- Sr2Au2O5 (#84): HSE06 calculated minimum direct band gap 0.75 eV
- orthorhombic NaOH: HSE06 calculated minimum direct band gap 4.92 eV
- BeHCl (P21/c): HSE06 calculated minimum direct band gap 7.09 eV
- NaMgN (P-6m2): HSE06 calculated minimum direct band gap 0.67 eV
- TlOBr (#59): HSE06+D3 calculated minimum direct band gap 1.91 eV, volumetric mass density 7.52 g/cc, decomposition energy ΔE_d (compound minus competing phases) 15 meV/atom
- cubic Cs2NaSbCl6: HSEsol calculated minimum direct band gap 4.00 eV, calculated SOC-corrected band gap 3.72 eV, volumetric mass density 3.35 g/cc, decomposition energy ΔE_d (compound minus competing phases) 5 meV/atom
- Tl2BaW2O8 (R-3m): HSE06 calculated minimum direct band gap 5.24 eV
- NaPb2IF4 (#99): HSE06+D3 calculated minimum direct band gap 4.07 eV, volumetric mass density 6.70 g/cc, decomposition energy ΔE_d (compound minus competing phases) 28 meV/atom